DFT results

crystal & symmetry & functional & result \\
\hline
MgZnSe$_2$ & Cm, monoclinic & MACE-MPA-0 (machine-learned potential) & cell volume 612.3 Å³; number of formula units Z 6 \\
OsTcCl$_6$ & P$\bar{3}$1m, trigonal & r2SCAN+rVV10 & cell volume (8 atoms) 185.4 Å³ \\
Mo$_6$PtAg & Pm$\bar{3}$, cubic & DFT-r2SCAN & cell volume 125.0 Å³; number of formula units Z 1 \\
HgCd$_3$S$_4$ & Amm2, orthorhombic & DFT-PBEsol & cell volume 399.8 Å³; number of atoms in the cell 16; volume per atom 24.99 Å³ \\
BaLaHf$_2$O$_5$ & P4/mmm, tetragonal & MACE-MPA-0 (machine-learned potential) & cell volume (9 atoms) 137.4 Å³; volume per atom 15.27 Å³ \\
Zr4O3 & R-3m & DFT-PBEsol & cell volume (hexagonal axes, 21 atoms) 322.1 Å³ \\
Pm$_4$HgSe$_3$ & I4/mmm, tetragonal & DFT-PBEsol & cell volume 416.2 Å³; number of atoms in the cell 16; volume per atom 26.01 Å³ \\
NbNiSe$_5$ & Cmcm, orthorhombic & r2SCAN+rVV10 & cell volume (28 atoms) 597.0 Å³; volume per atom 21.32 Å³ \\
Zr$_{13}$Hg$_6$N$_8$ & P$\bar{3}$m1, trigonal & DFT-r2SCAN & cell volume (Z = 1) 438.5 Å³ \\
CaTi$_4$O$_8$ & P$\bar{1}$, triclinic & r2SCAN+U & cell volume (Z = 1) 173.0 Å³ \\
Ba$_2$GaSbO$_6$ & Fm$\bar{3}$m, cubic & HISS+SOC & cell volume (Z = 4) 511.2 Å³ \\
C$_4$N$_5$S$_3$ & P2$_1$/c, monoclinic & r2SCAN+rVV10 & cell volume (48 atoms) 632.6 Å³ \\
Sr$_2$MgAlIn$_2$ & P1, triclinic & DFT-r2SCAN & cell volume (6 atoms) 173.5 Å³; volume per atom 28.91 Å³ \\
(ClO$_2$F)$_2$·HF & P1, triclinic & r2SCAN+rVV10 & cell volume (10 atoms) 143.1 Å³ \\
Rb$_2$AsPSe$_6$ & Imm2, orthorhombic & DFT-HSE06 & cell volume 683.5 Å³; number of atoms in the cell 20 \\
MnFe$_5$Pt$_2$ & Pmmm, orthorhombic & DFT-r2SCAN & cell volume (Z = 1) 107.3 Å³ \\
Rb$_2$NaFe$_3$O$_6$ & I2$_1$2$_1$2$_1$, orthorhombic & DFT-r2SCAN & cell volume 762.2 Å³; number of atoms in the cell 48 \\
ZrSnS$_3$ & Pnma, orthorhombic & r2SCAN+rVV10 & cell volume 479.6 Å³; number of atoms in the cell 20; volume per atom 23.98 Å³ \\
CS$_2$ & P4$_2$/mnm, tetragonal & r2SCAN+rVV10 & cell volume 158.2 Å³; number of atoms in the cell 6 \\
YBi$_3$O$_4$Se$_2$ & Amm2, orthorhombic & r2SCAN+rVV10 & cell volume 361.0 Å³; number of atoms in the cell 20 \\
SrMg$_5$Te$_2$Se$_4$ & C2, monoclinic & DFT-HSE06 & cell volume (24 atoms) 575.1 Å³ \\
AgCu2MnSe4 & Fmm2 & DFT-PBEsol & cell volume 673.8 Å³; number of atoms in the cell 32 \\
Y$_4$Rh$_9$Si$_5$ & R$\bar{3}$m, rhombohedral & DFT-r2SCAN & cell volume (hexagonal axes, Z = 3) 879.1 Å³ \\
Cu$_2$SiS$_3$ & Fdd2, orthorhombic & DFT-PBEsol & cell volume 1638 Å³; number of atoms in the cell 96 \\